{"formula": "cubic Ti₃TaN₄", "sg": "No. 221", "xc": "PBEsol", "unit cell volume (8 atoms) [Å³]": 77.04, "volume per atom [Å³]": 9.630}
{"formula": "orthorhombic ScV₂H₇", "sg": "No. 63", "xc": "r2SCAN", "unit-cell volume (40 atoms) [Å³]": 264.8, "volume per atom [Å³]": 6.620}
{"formula": "tetragonal NbRu", "sg": "No. 123", "xc": "r2SCAN", "conventional cell volume (2 atoms) [Å³]": 31.54}
{"formula": "orthorhombic Ga₄AlInN₆", "sg": "No. 65", "xc": "HSE06", "unit-cell volume [Å³]": 234.1, "number of formula units Z": 2}
{"formula": "In4B3As7", "sg": "R3m", "xc": "PET-OMAD-S (machine-learned potential)", "unit cell volume (hexagonal axes, 42 atoms) [Å³]": 906.9}
{"formula": "NbZrN", "sg": "P4/nmm", "xc": "SevenNet-l3i5 (machine-learned potential)", "unit cell volume [Å³]": 88.63, "number of formula units Z": 2}
{"formula": "cubic Ru₃Pt", "sg": "No. 221", "xc": "LDA", "unit-cell volume [Å³]": 53.84, "number of formula units Z": 1}
{"formula": "rhombohedral MnFeTi₂O₆", "sg": "No. 146", "xc": "SevenNet-l3i5 (machine-learned potential)", "volume of the unit cell (hexagonal axes, 30 atoms) [Å³]": 330.4}
{"formula": "cubic NH₄Cl (ammonium chloride)", "sg": "No. 215", "xc": "r²SCAN+D4", "unit cell volume [Å³]": 55.29, "number of atoms in the cell": 6, "volume per atom [Å³]": 9.216}
{"formula": "tetragonal Pb₁₅RhS₃₂", "sg": "No. 79", "xc": "HSE06", "conventional cell volume (Z = 2) [Å³]": 2285, "volume per atom [Å³]": 23.80}
{"formula": "monoclinic ordered PdTe₀.₅Se₁.₅", "sg": "No. 4", "xc": "PBEsol", "conventional cell volume (12 atoms) [Å³]": 245.4}
{"formula": "rutile-type chromium(IV) oxide", "xc": "r2SCAN", "unit cell volume (Z = 2) [Å³]": 56.97}
{"formula": "monoclinic CuCdZnTe₃", "sg": "No. 8", "xc": "r²SCAN+rVV10", "cell volume (Z = 2) [Å³]": 344.5}
{"formula": "tetragonal CaScP", "sg": "No. 139", "xc": "r2SCAN", "volume of the conventional unit cell (12 atoms) [Å³]": 268.3, "volume per atom [Å³]": 22.36}
{"formula": "tetragonal MoPd₁₂Zn₃", "sg": "No. 123", "xc": "r2SCAN", "unit-cell volume (16 atoms) [Å³]": 233.9, "volume per atom [Å³]": 14.62}
{"formula": "orthorhombic FrPu₂Cl₇", "sg": "No. 65", "xc": "r²SCAN+rVV10", "volume of the unit cell [Å³]": 657.2, "number of atoms in the cell": 20, "volume per atom [Å³]": 32.86}